Calculated properties

At the MACE-MPA-0 (machine-learned potential) level, monoclinic Zn2Mg3O5 in C2/m, No. 12 shows a formation energy of -2.28 eV/atom.
At the r2SCANh level, monoclinic Zn8AgCa7O16 in Pm, No. 6 shows a volume per atom of 11.9 Å^3/atom.